compound  space group  theory  enthalpy of mixing ΔH_mix from the I-4 end members GaAl4N5 and GaSc4N5 [meV per atom]
GaSc2Al2N5  No. 5  optPBE-vdW  43.72